petedunnite (CaZnSi2O6) (C2/c), Zn vacancy by r2SCAN with HSE06 band edges (remark: further charges may be stable) -> number of unpaired electrons (q = +2) 0.00, number of unpaired electrons (q = -1) 1, number of unpaired electrons (q = -2) 0.00
BaCu2GeS4 (P3121), N on S's site, site 6c at 0.09 0.76 0.5 by r2SCAN with HSE06 band edges -> number of unpaired electrons (q = 0) 1, number of unpaired electrons (q = -1) 0.00
Ba3SrO4 (Cmmm), Sr vacancy by r2SCAN with HSE06 band edges (remark: further charges may be stable) -> number of unpaired electrons (q = -1) 1, number of unpaired electrons (q = -2) 0.00
ScTiSbO6 (P-31c), Al on Ti's site by r2SCAN with HSE06 band edges (remark: further charges may be stable) -> number of unpaired electrons (q = 0) 1, number of unpaired electrons (q = -1) 0.00